Simulation summary

r2SCAN run on Hf6InSb2 (space group P-62m) finished: plasma frequency = 2.26 eV, rms Fermi velocity = 3.90 ×10⁵ m/s, resistivity times mean free path = 39.1 ×10⁻¹⁶ Ω m², lowest plasma frequency = 1.49 eV, highest plasma frequency = 3.31 eV, resistivity times mean free path along best axis = 18.6 ×10⁻¹⁶ Ω m²
r2SCAN run on AlHf4GeN2 (space group P-6m2) finished: plasma frequency = 4.62 eV, rms Fermi velocity = 6.18 ×10⁵ m/s, resistivity times mean free path = 15.1 ×10⁻¹⁶ Ω m², lowest plasma frequency = 3.09 eV, highest plasma frequency = 5.22 eV, resistivity times mean free path along best axis = 12.7 ×10⁻¹⁶ Ω m²
r2SCAN run on titanium niobium carbide Ti3Nb2C4 (space group C2/m) finished: plasma frequency = 3.06 eV, rms Fermi velocity = 3.71 ×10⁵ m/s, resistivity times mean free path = 20.5 ×10⁻¹⁶ Ω m², lowest plasma frequency = 2.52 eV, highest plasma frequency = 3.58 eV, resistivity times mean free path along best axis = 15.4 ×10⁻¹⁶ Ω m²
r2SCAN run on MgTaPd14 intermetallic (space group P4/mmm) finished: plasma frequency = 3.98 eV, rms Fermi velocity = 3.31 ×10⁵ m/s, resistivity times mean free path = 12.7 ×10⁻¹⁶ Ω m², lowest plasma frequency = 3.66 eV, highest plasma frequency = 4.13 eV, resistivity times mean free path along best axis = 12.1 ×10⁻¹⁶ Ω m²